DFT results

GGA-PBEsol gives orthorhombic CaAuGa (space group No. 62) a net moment of 0.00 μB/formula unit.
r2SCAN meta-GGA predicts that hexagonal TiMnInC (space group No. 186) (remark: another spin order may be lower) has a magnetic moment of 3.22 μB per formula unit.
r2SCAN meta-GGA predicts that tetragonal CoThN (space group No. 131) has a net moment per formula unit of 0.00 μB.
GGA-PBE predicts that orthorhombic SnSe (space group No. 63) has a magnetic moment per formula unit of 0.00 μB.
r2SCAN meta-GGA gives orthorhombic MnInZrSe₃ (space group No. 63) a magnetic moment of 0.00 μB/formula unit.
PBE0 gives triclinic Sr₁₆Hf₇TeO₃₂ (space group No. 1) a total spin moment of 0.00 μB/formula unit.
GGA-PBEsol gives AuNiF6 (space group P-3) (remark: another spin order may be lower) a magnetic moment of 1.07 μB per formula unit.
GGA-PBEsol gives trigonal Li₂MnF₆ (space group No. 164) a net magnetic moment of 3.00 μB/formula unit.
r2SCAN meta-GGA gives Os2IrB6 (space group Pmmn) a total magnetic moment of 0.00 μB per formula unit.
GGA-PBEsol predicts that cubic Co₄N (space group No. 221) has a net magnetic moment of 6.15 μB/formula unit.
MVS gives monoclinic CaCuF₄ (space group No. 14) (remark: another spin order may be lower) a magnetic moment of 1.00 μB/formula unit.
r2SCAN meta-GGA gives Y2BiThO4 (space group P4/mmm) a M_tot per f.u. of 0.00 Bohr magnetons.
r²SCAN+rVV10 predicts that hexagonal Sc₃PbBiTe (space group No. 186) has a magnetic moment of 0.00 μB/formula unit.
r2SCAN meta-GGA gives La12Rh6Bi (space group Im-3) a total spin moment of 0.00 μB per formula unit.
r²SCAN+rVV10 gives trigonal ThAgSnH (space group No. 156) a magnetic moment per formula unit of 0.00 μB.
r²SCAN+SOC gives Ni3Sn-type Ni₃In (remark: other calculations of this phase find no net moment) a total magnetic moment of 0.82 μB per formula unit.